Simulation summary

| formula | space group | case | method | remark | result |
|---|---|---|---|---|---|
| CaZn<sub>2</sub>Ge<sub>2</sub> | No. 129 | - | r²SCAN | - | enthalpy of formation -0.4 eV atom⁻¹ |
| hexagonal ErPdAl | - | - | r²SCAN | - | unscreened Drude plasma frequency ħω_p 4.49 eV; lowest principal unscreened plasma frequency 3.73 eV; first (lowest) plasmon energy 14.89 eV; −Re(ε)/Im(ε) at a wavelength of 633 nm 0.04; percentage of solar radiation absorbed by an opaque slab 40 %; luminous transmittance of a 10 nm thick film 32 % |
| Sr<sub>2</sub>(CN<sub>2</sub>)Cl<sub>2</sub> | No. 12 | hole transport | HSE06 with spin–orbit coupling | - | 900 K Seebeck coefficient when doped to 1e+18 carriers per cubic centimeter 853 μV/K; 900 K Seebeck coefficient when doped to 1e+19 carriers per cubic centimeter 655 μV/K; 900 K Seebeck coefficient when doped to 1e+20 carriers per cubic centimeter 456 μV/K; 900 K Seebeck coefficient when doped to 1e+21 carriers per cubic centimeter 258 μV/K |
| Zr2GaC | P63/mmc | - | r²SCAN | - | 4d-projected local density of states at the Fermi level per eV per zirconium atom 0.46; 4s-projected local density of states at the Fermi level per eV per gallium atom 0.022; 4p-projected local density of states at the Fermi level per eV per gallium atom 0.16; 2p-projected local density of states at the Fermi level per eV per carbon atom 0.039 |
| Y<sub>2</sub>Pa<sub>3</sub>C<sub>7</sub> | No. 139 | - | r²SCAN | - | shear modulus μ 72 GPa; E 187 GPa |
| Mg<sub>3</sub>Ni<sub>2</sub>Pd | No. 123 | - | r²SCAN | - | unscreened Drude plasma frequency ħω_p 5.97 eV; first (lowest) plasmon energy 14.36 eV; −Re(ε)/Im(ε) at a wavelength of 633 nm 0.72; percentage of solar radiation absorbed by an opaque slab 32 %; luminous transmittance of a 10 nm thick film 37 %; hyperbolic bandwidth 0.00 eV |
| CaMnFeSi<sub>2</sub> | No. 119 | - | r²SCAN | - | 3d-projected local density of states at the Fermi level per eV per calcium atom 0.21; 3d-projected local density of states at the Fermi level per eV per manganese atom 0.58; 3d-projected local density of states at the Fermi level per eV per iron atom 0.82; 3p-projected local density of states at the Fermi level per eV per silicon atom 0.22 |
| Sn2Ge5Si | P3m1 | -1.5% uniaxial strain along [0001] | HISS | - | strain-induced change in total energy 2.797 meV/atom; uniaxial stress (tension positive) -2.391 GPa |
| KLiPu<sub>2</sub>O<sub>4</sub> | No. 63 | - | r²SCAN+U | - | magnitude of the Pu spin magnetic moment with spin-orbit coupling 4.18 Bohr magnetons; total spin magnetic moment with spin-orbit coupling 9.71 μB per formula unit |
| K<sub>2</sub>Li<sub>2</sub>SnTe<sub>4</sub> | No. 42 | (110) surface plane, 8.6 Å thick film | LDA | - | computed bandgap 1.4 eV |
| Ti<sub>5</sub>AgZn<sub>4</sub> | No. 123 | - | r²SCAN | - | Drude plasma frequency 4.09 eV; rms Fermi velocity ⟨v_F²⟩^(1/2) 4.35 ×10⁵ m/s; ρ<sub>0λ</sub> product 13.5 ×10⁻¹⁶ Ω m²; minimum plasma frequency 1.62 eV; maximum plasma energy ħω_p 4.88 eV; ρλ along the most favorable axis 9.66 ×10⁻¹⁶ Ω m² |
| SrCa<sub>8</sub>As<sub>6</sub> | No. 148 | substitutional Mn impurity at the Ca site (MnCa), at (0.0, 0.34, 0.78), Wyckoff 18f | r²SCAN+rVV10 with HSE06 band edges | further charges may be stable | number of unpaired electrons (q = 0) 5; number of unpaired electrons (q = -1) 4 |
| pyrochlore Sc2Si2O7 | Fd-3m | holes | HSE06 with spin–orbit coupling | - | 900 K Seebeck coefficient when doped to 1e+18 carriers per cubic centimeter 848 μV/K; 900 K Seebeck coefficient when doped to 1e+19 carriers per cubic centimeter 649 μV/K; 900 K Seebeck coefficient when doped to 1e+20 carriers per cubic centimeter 451 μV/K; 900 K Seebeck coefficient when doped to 1e+21 carriers per cubic centimeter 251 μV/K |
| TiCo<sub>3</sub>B<sub>2</sub> | No. 191 | - | r²SCAN | metallic, and in good metals electrons carry most of the heat | ratio of bulk to shear moduli (K/G) 1.74; speed of sound (longitudinal) 8.06 km s⁻¹; transverse wave speed c<sub>T</sub> 4.60 km s⁻¹; Debye sound velocity v<sub>D</sub> 5.11 km s⁻¹; Debye temperature T<sub>D</sub> 716 K; lower limit of lattice thermal conductivity 2.1 W m⁻¹ K⁻¹ |
| CuMn2O4 | I41/amd | - | r²SCAN+U | - | luminous transmittance of a 10 nm thick film 74 %; hyperbolic bandwidth 0.00 eV; mean imaginary part of the interband dielectric function from 800 to 2500 nm 9.1 |
| ScTi<sub>5</sub> | No. 189 | - | r²SCAN | - | EFG V<sub>zz</sub> (Sc) 2.38 ×10²¹ V/m²; electric field gradient asymmetry η at the scandium nucleus 0.00; Sc quadrupolar coupling constant C<sub>Q</sub> (absolute value) 12.6 MHz; highest Sc NQR frequency 2.71 MHz |
| TiRhZn6 | P-6m2 | - | r²SCAN | - | n(Ti 3d) per atom summed over filled states 3.5; band center ε_3d − E<sub>F</sub> of occupied Ti states -1.75 eV; n(Rh 4d) per atom summed over filled states 8.8; band center ε_4d − E<sub>F</sub> of occupied Rh states -2.57 eV; n(Zn 3d) per atom summed over filled states 10; band center ε_3d − E<sub>F</sub> of occupied Zn states -7.77 eV |
| NaCHN4·H2O | Pmma | - | r²SCAN+rVV10 | - | n(H 1s) per atom summed over filled states 0.5; mean energy of the filled hydrogen 1s states measured from the valence band edge -6.07 eV |
| Ca<sub>12</sub>Bi<sub>4</sub>N<sub>3</sub>Se | No. 229 | - | r²SCAN+rVV10 | - | n(Bi 6s) per atom summed over filled states 1.8; band center ε_6s − E<sub>F</sub> of occupied Bi states -11.70 eV; n(Bi 6p) per atom summed over filled states 4.9; band center ε_6p − E<sub>F</sub> of occupied Bi states -3.19 eV; n(N 2p) per atom summed over filled states 4.9; band center ε_2p − E<sub>F</sub> of occupied N states -3.40 eV |
| BaLi<sub>2</sub>SiTe<sub>3</sub>Se | No. 8 | - | SevenNet-l3i5 (machine-learned potential) | - | bulk modulus 27 GPa |
| Cs2EuP4O12 | I-4, No. 82 | - | r²SCAN | - | net magnetic moment μ 0.4 μ_B/atom |
| V<sub>2</sub>In | No. 139 | (001) plane strained biaxially by -3%, remaining dimensions unchanged | PBEsol | - | near-Fermi-level density of states (DOS, window half-width ≈ 0.2 eV) 0.654 states/eV per atom; average band velocity magnitude at E<sub>F</sub> 3.686 10⁵ m/s; strain-induced change in total energy 34.62 meV/atom; direction-averaged in-plane stress σ<sub>ip</sub> (positive for tension) -12.79 GPa |
| PdCu<sub>3</sub>/BeTe(001) Schottky junction | - | - | r²SCAN | - | interfacial energy γ 1.05 J/m^2 |
| non-crystalline GeAsTe (atomic ratio Ge:As:Te = 6:14:80) | - | - | a learned potential | - | mass density 5.568 g cm⁻³; atomic density 28.676 atoms/nm³; mean number of nearest neighbours per atom 2.547 |
| BaSb<sub>2</sub>O<sub>4</sub> | No. 12 | - | r²SCAN+rVV10 | - | electron effective mass m* (in-plane) 1.1 m₀; m*<sub>DOS</sub> (electrons) 1.8 m₀; N<sub>C</sub> (300 K) 5.8e+19 cm⁻³; energy separation to the next conduction band 0.37 eV; effective hole mass 1.6 m₀; in-plane m<sub>h</sub>* 1.2 m₀ |
| NiPt<sub>12</sub>In<sub>3</sub> | No. 123 | - | r²SCAN | - | n(Ni 3d) per atom summed over filled states 8.6; band center ε_3d − E<sub>F</sub> of occupied Ni states -2.37 eV; n(Pt 5d) per atom summed over filled states 9.0; band center ε_5d − E<sub>F</sub> of occupied Pt states -3.25 eV; n(In 5s) per atom summed over filled states 1.1; band center ε_5s − E<sub>F</sub> of occupied In states -6.56 eV |
| Cu2MgSiSeS3 | Cm | - | r²SCAN | - | ⟨V<sub>Bader</sub>⟩(Cu) 14.2 Å3; ⟨V<sub>Bader</sub>⟩(Mg) 6.6 Å3; ⟨V<sub>Bader</sub>⟩(Si) 6.7 Å3; ⟨V<sub>Bader</sub>⟩(Se) 31.1 Å3; ⟨V<sub>Bader</sub>⟩(S) 27.4 Å3 |
| Sr<sub>2</sub>LaF<sub>7</sub> | No. 160 | - | r²SCAN | - | ΔE<sub>hull</sub> 68 meV/atom; E<sub>coh</sub> 5.65 eV atom⁻¹; ρ 4.90 g cm⁻³ |
| Ba<sub>3</sub>As<sub>14</sub> | No. 14 | substitutional Ge impurity at the As site (GeAs), 4e site, x = 0.29, y = 0.5, z = 0.19, in the growth limit that most favours the defect | r²SCAN+rVV10 with HSE06 band edges | further charges may be stable | formation energy for E<sub>F</sub> in the middle of the band gap 0.51 eV |
| cubic MgCu<sub>2</sub>(110)/cubic AlAs(110) interface | - | - | r²SCAN+rVV10 | - | shortest interfacial contact distance 2.39 Å; interface dipole (ID) -0.314 eV |
| ScAgInSn | Pmmm | - | r²SCAN | - | 3d-projected local density of states at the Fermi level per eV per scandium atom 0.62; 4d-projected local density of states at the Fermi level per eV per silver atom 0.044; 5s-projected local density of states at the Fermi level per eV per indium atom 0.055; 5p-projected local density of states at the Fermi level per eV per indium atom 0.25; 5s-projected local density of states at the Fermi level per eV per tin atom 0.029; 5p-projected local density of states at the Fermi level per eV per tin atom 0.16 |
| Hf3Ga3Al2 | Pmmm | on the lattice of Ti3Ga3Al2 | r²SCAN | - | Θ<sub>D</sub> (elastic) 414.9 K |